Computed values

r2SCAN run on tetragonal CePd2Ge2 in #139 finished: free-carrier plasma frequency = 4.04 eV, square root of the mean-square Fermi velocity = 4.63 ×10⁵ m/s, resistivity–mean free path product (ρλ) = 14.9 ×10⁻¹⁶ Ω m², minimum plasma frequency = 3.59 eV, maximum plasma frequency = 4.81 eV, resistivity–mean free path product along the best axis = 10.6 ×10⁻¹⁶ Ω m²
r2SCAN shifted to the HSE06 gap run on monoclinic KTh2(PO4)3 in #15 finished: RI (long-wavelength limit) = 1.71, optical permittivity ε_opt = 2.93, refractive index at a wavelength of 589 nm = 1.73, long-wavelength Δn = 0.034, birefringence at a wavelength of 589 nm = 0.035, reciprocal dispersive power = 69